Simulation summary

According to r²SCAN, MgYSc (space group P4/nmm) has a unit cell volume (6 atoms) of 161.0 Å³ and a volume per atom of 26.83 Å³.
According to r2SCAN+rVV10, Hf3Pt3Ge2C (space group I-4m2) has a unit cell volume (Z = 2) of 326.6 Å³ and a volume per atom of 18.14 Å³.
At the r2SCAN+U level, NiFe2O4 (space group Pmma) shows a unit cell volume of 149.0 Å³, a number of formula units Z of 2 and a volume per atom of 10.64 Å³.
According to r2SCAN+rVV10, C7H5ClN4 (space group P-1) has a unit cell volume of 369.2 Å³ and a number of formula units Z of 2.
According to r²SCAN, Y2ZnAl2 (space group Immm) has a unit cell volume (Z = 2) of 222.5 Å³.
According to HSE06, SnPb4S2Te3 (space group I4mm) has a unit cell volume of 626.9 Å³ and a number of formula units Z of 2.
At the GFN1-xTB (tight binding) level, Ga7P4As2Sb (space group Cm) shows a unit cell volume of 663.4 Å³ and a number of formula units Z of 2.
At the SevenNet-0 (machine-learned potential) level, Zn4SSeTe2 (space group Cm) shows a unit cell volume (16 atoms) of 410.4 Å³.
At the r²SCAN level, barium zirconate (space group P6_3/mmc) shows a unit cell volume (Z = 6) of 463.8 Å³ and a volume per atom of 15.46 Å³.
According to PBEsol, In3Al3P2Sb4 (space group P3m1) has a unit cell volume (12 atoms) of 344.2 Å³.
At the r²SCAN level, La2CuPdO6 (space group P2_1/c) shows a unit cell volume of 246.2 Å³ and a number of atoms in the cell of 20.
At the vdW-DF3-opt2 level, Ca2ZnNSb (space group P4/mmm) shows a unit cell volume (Z = 1) of 98.76 Å³.
According to HSE06, HgZnTe2 (space group Cm) has a unit cell volume (16 atoms) of 512.0 Å³ and a volume per atom of 32.00 Å³.
According to HSE06, Sn9Si (space group I-4) has a unit cell volume of 667.6 Å³, a number of formula units Z of 2 and a volume per atom of 33.38 Å³.
At the r²SCAN level, HfRuCoAl (space group F-43m) shows a unit cell volume of 228.4 Å³ and a number of atoms in the cell of 16.
According to r²SCAN, InAl3P4 (space group P-43m) has a unit cell volume of 173.8 Å³ and a number of formula units Z of 1.
At the HSE06 level, Ti2Sn3O10 (space group P-421m) shows a unit cell volume (30 atoms) of 339.9 Å³.
According to r²SCAN, Nb3SeS4 (space group R3m) has a unit cell volume (hexagonal axes) of 3763 Å³ and a number of atoms in the cell of 192.
According to rMS-RPBEl, triiron nitride (space group P6_322) has a unit cell volume of 80.67 Å³ and a number of formula units Z of 2.
At the LDA level, zirconium silicate (space group P2) shows a unit cell volume of 290.4 Å³ and a number of formula units Z of 3.
According to r²SCAN, BaPd2 (space group P6_3/mmc) has a unit cell volume (12 atoms) of 260.0 Å³ and a volume per atom of 21.67 Å³.
At the r²SCAN level, MgHf5Zn6 (space group Immm) shows a unit cell volume (24 atoms) of 420.5 Å³.
At the PBE level, NiFe (space group P4/nmm) shows a unit cell volume of 45.13 Å³ and a number of atoms in the cell of 4.
According to r²SCAN, Sr3ZrO5 (space group C2/m) has a unit cell volume (144 atoms) of 2318 Å³ and a volume per atom of 16.10 Å³.